ordered Mg2.5Zn0.5Ti2VN6 (C2/m, No. 12), double counting: fixed, bands: r2scan, kelvin: 600 by r²SCAN+DMFT at 600 K with a fixed double counting, paramagnetic -> paramagnetic DMFT band gap 0.0 eV, largest long-lived local moment along one axis in paramagnetic DMFT 0.90 μ_B, largest equal-time local moment along one axis in DMFT 1.68 μ_B